Computed values

Within r2SCAN, BaLaPd4In2 (space group P-6m2) is found to have a nearest neighbours (Pd–In) of 2.74 Å, a nearest neighbours (La–Pd) of 2.92 Å and a nearest neighbours (Ba–Pd) of 3.41 Å.

Within r2SCAN, CsFeN<sub>3</sub>U (space group P2<sub>1</sub>/m) is found to have a nearest neighbours (Fe–N) of 1.92 Å, a nearest neighbours (U–N) of 2.23 Å and a nearest neighbours (Cs–N) of 3.28 Å.

Within r2SCAN, Cr<sub>3</sub>Mn<sub>3</sub>P<sub>2</sub> (space group C2) is found to have a nearest neighbours (Cr–P) of 2.34 Å and a nearest neighbours (Mn–P) of 2.37 Å.

CrSbSe<sub>4</sub> (space group C2/m) was studied in r2SCAN+rVV10, where its nearest neighbours (Cr–Se) equals 2.53 Å and its nearest neighbours (Sb–Se) equals 2.65 Å.

Within r2SCAN+U, CeFe2GeO6 (space group C2/m) is found to have a nearest neighbours (Ge–O) of 1.87 Å, a nearest neighbours (Fe–O) of 1.94 Å and a nearest neighbours (Ce–O) of 2.22 Å.

Nb<sub>7</sub>S<sub>8</sub> (space group P3m1) was studied in r2SCAN, where its nearest neighbours (Nb–S) equals 2.48 Å.

TiP3TeO12 (space group R3c) was studied in r2SCAN, where its nearest neighbours (P–O) equals 1.51 Å, its nearest neighbours (Ti–O) equals 1.91 Å and its nearest neighbours (Te–O) equals 1.99 Å.

AsBa<sub>6</sub>I<sub>3</sub>Te<sub>2</sub> (space group C2/m) was studied in r2SCAN+rVV10, where its nearest neighbours (Ba–As) equals 3.23 Å, its nearest neighbours (Ba–Te) equals 3.42 Å and its nearest neighbours (Ba–I) equals 3.54 Å.